Ag4CaBaS4 (C2/m) / DFT (PBEsol) (remark: without LO-TO splitting) / highest phonon wavenumber at q = 0 (without LO–TO splitting): 279 cm-1
Sr8Bi3AsI4 (R-3m) / r²SCAN+rVV10 / As NQCC (absolute value): 31.0 MHz / highest nuclear quadrupole resonance frequency of arsenic: 15.5 MHz
Ir3Fe (P4/mmm) / DFT-LDA / DOS near E_F (about ±0.4 eV): 1.149 states/eV per atom / maximum atom-resolved spin moment: 1.660 μ_B
Sc4GeTe3 (I4/mmm) / DFT (r2SCAN) / DOS at the Fermi level (SOC included): 0.48 per eV per atom
strontium zirconium selenide (Pnma) / QSGW / calculated band gap: 1.08 eV
Ba2Se3 (C2/m) / hybrid DFT (HSE06) / calculated band gap: 2.07 eV
SnScMg2 (P4/mmm), external pressure of 4 GPa / HISS / lowest zone-center optical phonon frequency (negative if imaginary): 160.6 cm-1
Ag4Ge2Te5 (R-3m) / r²SCAN+rVV10 / DOS at E_F: 0.43 per eV per atom
cubic RbCaF3(100) with a tetragonal TaP(101) overlayer / r²SCAN+rVV10 / shortest interfacial contact distance: 2.10 Å / interface dipole potential step ΔV: 2.63 eV
SrCu16Be7Ge7SiSe32 (P-42m) / hybrid DFT (HSE06) / energy relative to the most stable decomposition products: 47 meV per atom
CuTi2Ge4(010) (Cmcm) / DFT (r2SCAN) / electron work function: 4.26 eV
Cu2NaKRb2As2 (Pm) / PBEsol0 / calculated E_g^dir: 2.328 eV
Hf2Ti2O (P4/mmm) / DFT (r2SCAN) / lowest zone-center optical phonon frequency (negative if imaginary): 132.2 cm-1
NiAs-type AlP (P63/mmc) / DFT (r2SCAN) / Im ε_inter at ħω = 3 eV: 14 / Im ε_inter at ħω = 5 eV: 23
AlAg2Cl6 (C2/c) / r²SCAN+rVV10 / minimum Al–Cl interatomic distance: 2.14 Å / minimum Ag–Cl interatomic distance: 2.53 Å
BaSrCa2Te4 (P2/m) / r²SCAN+rVV10 / ΔE_f: -1.98 eV per atom
EuVO4 (I41/a), at 300 K / DFT (r2SCAN) / κ_lat (a axis): 6.8 W m-1 K-1 / lattice thermal conductivity along the b axis: 6.8 W m-1 K-1 / κ_lat (c axis): 5.4 W m-1 K-1
MgNa2GeO4 (Pc), temp. 300 K / DFT (r2SCAN) / a-axis κ_ph within one 100 nm crystallite: 4.7 W m-1 K-1 / lattice thermal conductivity along the b axis within a single 100 nm grain: 3.9 W m-1 K-1 / intragrain lattice thermal conductivity along c for a grain size of 100 nm: 5.4 W m-1 K-1
CoFe4B2Si (Fmmm) / DFT (r2SCAN) / DOS near E_F (about ±0.4 eV): 0.743 states/eV per atom / spin polarization near E_F: -55.80 % / maximum atom-resolved spin moment: 2.324 μ_B
GdYFe2O6 (Pmc21) / DFT (r2SCAN) / modulus of rigidity (G): 86 GPa / elastic modulus (E): 225 GPa
NiGaRhO4 (P4122) / hybrid DFT (HSE06) / calculated minimum direct energy gap: 3.04 eV
CrGeS3 (P21/m), at 600 K / r²SCAN+rVV10 / median group velocity of heat-carrying phonons along the direction of highest thermal conductivity: 2.6 km s⁻¹ / median heat-carrier lifetime in the most thermally conductive direction: 3.7 ps
potassium chromium disulfide (R-3m), temp. 300 K / DFT (r2SCAN) / a-axis κ_ph within one 100 nm crystallite: 9.0 W m-1 K-1 / lattice thermal conductivity along the b axis within a single 100 nm grain: 9.0 W m-1 K-1 / intragrain lattice thermal conductivity along c for a grain size of 100 nm: 3.6 W m-1 K-1
CoFeTa10 (I4/mmm) / SevenNet-0 (machine-learned potential) / bulk modulus K: 205 GPa
WPdSrO6 (P312) / DFT (r2SCAN) / maximum longitudinal piezoelectric coefficient e_33*: 0.23 C/m² / maximum longitudinal piezoelectric strain constant: 3.1 pC/N / largest piezoelectric shear constant d: 7.8 pC/N / magnitude of the hydrostatic piezoelectric coefficient d_h: 0.0 pC/N / maximum longitudinal piezoelectric voltage coefficient: 20.6 mV m/N / largest squared electromechanical coupling coefficient for thickness vibration: 0.2 %
CuFe4Ti5 (P4/mmm) / DFT (r2SCAN) / DOS at E_F: 0.58 per eV per atom
niobium carbide (P63/mmc) / DFT (r2SCAN) / hyperbolic bandwidth: 0.00 eV / interband ε_2 averaged over 800–2500 nm: 46
AuTeCl8 (P-1) / r²SCAN+rVV10 / formation energy relative to the convex hull: 5 meV per atom / cohesive energy per atom: 2.29 eV per atom / crystallographic density D_x: 3.63 g/cc / formation energy with SOC: -0.614 eV per atom
OsPbBa2O6 (P-1) / DFT (r2SCAN) / ΔE_f: -2.01 eV per atom
GaFeAg2Te4 (P-4m2) / r²SCAN+rVV10 / ΔE_f: -0.14 eV per atom
Ta2Nb4As3Bi3 (Cm), +1.5% biaxial strain in the (100) plane / DFT (PBEsol) / DOS near E_F (about ±0.4 eV): 0.412 states/eV per atom / strain energy per atom: 6.477 meV per atom / mean in-plane stress σ_∥ (positive = tensile): 3.586 GPa
ScPtAl (P-62m) / DFT (r2SCAN) / volume: 17.5 Å3/atom